Simulation summary

r2SCAN+rVV10 predicts that a-Te₀.₅₉As₀.₃Ge₀.₁₁ (remark: a learned potential made the glass) has a vibrational entropy at 300 K of 5.57 k_B per atom and a zero-point vibrational energy (ZPVE) of 21.4 meV per atom.
r2SCAN+rVV10 predicts that ordered Sr₀.₅Ca₀.₅As (space group P6̄2m, #189) has an energy above hull (E_hull) of 40 meV per atom, a cohesive energy Ec of 3.83 eV atom⁻¹, a total DOS at the Fermi energy of 0.02 per eV per atom, a γ_bare of 0.10 mJ/(mol K²) and a ρ of 4.06 g/cm3.
r2SCAN+rVV10 gives SrRhSb (space group P2₁/c, #14) an energy above hull (E_hull) of 4 meV per atom, a cohesive energy Ec of 4.38 eV atom⁻¹, a total DOS at the Fermi energy of 0.25 per eV per atom, a γ_bare of 1.77 mJ/(mol K²), a ρ of 6.75 g/cm3 and a formation energy E_f calculated with spin–orbit coupling (SOC) of -0.856 eV atom⁻¹.
r2SCAN+rVV10 predicts that CsGdCdSe3 (space group Cmcm) has a S_vib(50 K) of 50.4 J/(mol K), a S_vib(100 K) of 118.8 J/(mol K), a S_vib(200 K) of 210.0 J/(mol K), a S_vib(298 K) of 267.6 J/(mol K), a S_vib(600 K) of 370.2 J/(mol K) and a S_vib(1000 K) of 446.4 J/(mol K).
PBEsol predicts that AgBiSCl₂ (space group Cmcm, #63) has a lowest optical phonon frequency at Γ (imaginary shown as negative) of 29.22 cm^-1, a linear CTE α_avg (300 K) of 20.84 ppm/K, an average Grüneisen parameter at 300 K of 1.605, a Cp at 300 K of 122.30 J/(mol K) and a S at 298.15 K of 207.90 J/(mol K).
PBEsol+DMFT predicts that CoNiW₂P₄ (space group P3̄m1, #164) (under 1.5 GPa pressure) has a Sommerfeld coefficient γ of 7.616 mJ/(mol K²).
PBEsol+DMFT predicts that the (110) surface of Co5CuGa4 (space group P4/mmm) (8.0 Å film) has a Sommerfeld coefficient γ of 86.40 mJ/(mol K²).
r2SCAN+rVV10 gives Y4Bi3Se (space group Cmmm) an energy above hull (E_hull) of 19 meV per atom, a cohesive energy Ec of 4.81 eV atom⁻¹, a total DOS at the Fermi energy of 0.26 per eV per atom, a γ_bare of 4.96 mJ/(mol K²), a ρ of 7.52 g/cm3 and a formation energy E_f calculated with spin–orbit coupling (SOC) of -1.330 eV atom⁻¹.
r2SCAN+rVV10 gives amorphous Hf59Ta41 oxide (remark: a learned potential made the glass) a vibrational entropy at 300 K of 2.44 k_B per atom and a zero-point vibrational energy (ZPVE) of 69.6 meV per atom.
r2SCAN+rVV10 predicts that RbIn₃S₅ (space group P2/m, #10) has a constant-volume heat capacity (Cv, 50 K) of 74.7 J/(mol K), a constant-volume heat capacity (Cv, 100 K) of 137.7 J/(mol K), a constant-volume heat capacity (Cv, 200 K) of 191.7 J/(mol K), a constant-volume heat capacity (Cv, 298 K) of 208.8 J/(mol K), a constant-volume heat capacity (Cv, 600 K) of 220.5 J/(mol K) and a constant-volume heat capacity (Cv, 1000 K) of 223.2 J/(mol K).
r2SCAN gives γ-MoNi₃ a Cp at 300 K of 95.6 J/(mol K), a mass-specific heat capacity at 300 K of 0.351 J/g·K and an electronic contribution to the heat capacity of 2.0 J/(mol K).
r2SCAN gives Ag₁₂ZnAl₃ (space group P4/mmm, #123) an energy above hull (E_hull) of 43 meV per atom, a cohesive energy Ec of 2.94 eV atom⁻¹, a total DOS at the Fermi energy of 0.29 per eV per atom, a γ_bare of 10.9 mJ/(mol K²) and a ρ of 9.00 g/cm3.
r2SCAN gives In2Sn3S7 (space group P21/m) a S_vib(50 K) of 64 J/(mol K), a S_vib(100 K) of 160 J/(mol K), a S_vib(200 K) of 317 J/(mol K), a S_vib(298 K) of 425 J/(mol K), a S_vib(600 K) of 626 J/(mol K) and a S_vib(1000 K) of 778 J/(mol K).
r2SCAN+rVV10 gives Fe(C3H6O)2(SCN)2 (space group P-1) a constant-volume heat capacity (Cv, 50 K) of 84 J/(mol K), a constant-volume heat capacity (Cv, 100 K) of 173 J/(mol K), a constant-volume heat capacity (Cv, 200 K) of 259 J/(mol K), a constant-volume heat capacity (Cv, 298 K) of 316 J/(mol K), a constant-volume heat capacity (Cv, 600 K) of 440 J/(mol K) and a constant-volume heat capacity (Cv, 1000 K) of 532 J/(mol K).
r2SCAN+U gives ScCr₂VO₆ (space group R3, #146) a constant-volume heat capacity (Cv, 50 K) of 10 J/(mol K), a constant-volume heat capacity (Cv, 100 K) of 51 J/(mol K), a constant-volume heat capacity (Cv, 200 K) of 136 J/(mol K), a constant-volume heat capacity (Cv, 298 K) of 183 J/(mol K), a constant-volume heat capacity (Cv, 600 K) of 229 J/(mol K) and a constant-volume heat capacity (Cv, 1000 K) of 242 J/(mol K).
r2SCAN+rVV10 gives Y₄InS₂ (space group Cmcm, #63) an energy above hull (E_hull) of 6 meV per atom, a cohesive energy Ec of 5.30 eV atom⁻¹, a total DOS at the Fermi energy of 0.61 per eV per atom, a γ_bare of 10.01 mJ/(mol K²) and a ρ of 5.10 g/cm3.
PBEsol+DMFT gives NbRh₂Al₃ (space group P4/mmm, #123) a Sommerfeld coefficient γ of 6.564 mJ/(mol K²).
r2SCAN gives Mg₄TaPd₅ (space group P4/mmm, #123) an energy above hull (E_hull) of 40 meV per atom, a cohesive energy Ec of 4.14 eV atom⁻¹, a total DOS at the Fermi energy of 0.36 per eV per atom, a γ_bare of 8.6 mJ/(mol K²), a ρ of 8.56 g/cm3 and a formation energy E_f calculated with spin–orbit coupling (SOC) of -0.605 eV atom⁻¹.
r2SCAN gives Y2Sc3Ga4 (space group P21/c) an energy above hull (E_hull) of 0.0 meV per atom, a cohesive energy Ec of 4.24 eV atom⁻¹, a total DOS at the Fermi energy of 0.53 per eV per atom, a γ_bare of 11.25 mJ/(mol K²) and a ρ of 4.98 g/cm3.
r2SCAN gives Pt2CuB (space group Cmcm) an energy above hull (E_hull) of 0.0 meV per atom, a cohesive energy Ec of 5.62 eV atom⁻¹, a total DOS at the Fermi energy of 0.25 per eV per atom, a γ_bare of 2.36 mJ/(mol K²), a ρ of 15.55 g/cm3 and a formation energy E_f calculated with spin–orbit coupling (SOC) of -0.233 eV atom⁻¹.
r2SCAN+rVV10, quasi-harmonic to first order, at constant pressure, with the electrons' part, if any predicts that NaC₆ (space group P6/mmm, #191) has a constant-pressure heat capacity Cp at 300 K computed with the r2SCAN functional of 84.7 J/(mol K).
PBEsol+DMFT gives the (100) surface of ScNiP (space group Pnma) (6.3 Å film) a Sommerfeld coefficient γ of 3.270 mJ/(mol K²).
r2SCAN gives RhPt₃ (space group Pmmm, #47) a lowest optical phonon frequency at Γ (imaginary shown as negative) of 78.01 cm^-1, a linear CTE α_avg (300 K) of 8.832 ppm/K, an average Grüneisen parameter at 300 K of 2.605, a Cp at 300 K of 102.96 J/(mol K) and a S at 298.15 K of 157.32 J/(mol K).
r2SCAN+rVV10 predicts that rubidium magnesium trichloride (RbMgCl3) (space group P6₃/mmc, #194) has a constant-volume heat capacity (Cv, 50 K) of 48.0 J/(mol K), a constant-volume heat capacity (Cv, 100 K) of 83.5 J/(mol K), a constant-volume heat capacity (Cv, 200 K) of 110.0 J/(mol K), a constant-volume heat capacity (Cv, 298 K) of 117.5 J/(mol K), a constant-volume heat capacity (Cv, 600 K) of 123.0 J/(mol K) and a constant-volume heat capacity (Cv, 1000 K) of 124.0 J/(mol K).
r2SCAN+U, quasi-harmonic to first order, at constant pressure, with the electrons' part, if any gives V25O32 (space group P1) a Cp(300 K) from r2SCAN+U of 1100 J/(mol K).
r2SCAN+rVV10 gives Au2Sb2Te (space group Cmc21) an energy above hull (E_hull) of 99 meV per atom, a cohesive energy Ec of 3.13 eV atom⁻¹, a total DOS at the Fermi energy of 0.52 per eV per atom, a γ_bare of 6.10 mJ/(mol K²), a ρ of 10 g/cm3 and a formation energy E_f calculated with spin–orbit coupling (SOC) of 0.007 eV atom⁻¹.
r2SCAN gives La₄PdCu (space group P4/mcc, #124) an energy above hull (E_hull) of 59 meV per atom, a cohesive energy Ec of 4.25 eV atom⁻¹, a total DOS at the Fermi energy of 0.88 per eV per atom, a γ_bare of 12.42 mJ/(mol K²) and a ρ of 6.90 g/cm3.
r2SCAN predicts that Y₂Rh₁₂As₇ (space group P3̄, #147) has an energy above hull (E_hull) of 4 meV per atom, a cohesive energy Ec of 5.22 eV atom⁻¹, a total DOS at the Fermi energy of 0.67 per eV per atom, a γ_bare of 33.0 mJ/(mol K²) and a ρ of 9.74 g/cm3.
r2SCAN predicts that Ce₂Pd₂₁Si₆ (space group Fm3̄m, #225) has an energy above hull (E_hull) of 0.0 meV per atom, a cohesive energy Ec of 4.93 eV atom⁻¹, a total DOS at the Fermi energy of 0.56 per eV per atom, a γ_bare of 38.3 mJ/(mol K²) and a ρ of 9.82 g/cm3.
r2SCAN gives CaFe₂Si₂B (space group P4/mmm, #123) an energy above hull (E_hull) of 100 meV per atom, a cohesive energy Ec of 4.79 eV atom⁻¹, a total DOS at the Fermi energy of 0.32 per eV per atom, a γ_bare of 4.50 mJ/(mol K²) and a ρ of 4.40 g/cm3.
r2SCAN predicts that HfFe₃B₂ (space group P6/mmm, #191) has an energy above hull (E_hull) of 218 meV per atom, a cohesive energy Ec of 5.77 eV atom⁻¹, a total DOS at the Fermi energy of 0.46 per eV per atom, a γ_bare of 6.48 mJ/(mol K²), a ρ of 9.66 g/cm3 and a formation energy E_f calculated with spin–orbit coupling (SOC) of -0.318 eV atom⁻¹.
r2SCAN gives Pr5Ge3C (space group P63/mcm) an energy above hull (E_hull) of 101 meV per atom, a total DOS at the Fermi energy of 0.97 per eV per atom, a γ_bare of 20.61 mJ/(mol K²) and a ρ of 6.57 g/cm3.